Calculated properties

## monoclinic MnPaSeS2 (P21/m, #11)
HSE06 results
calculated least direct gap: 1.12 eV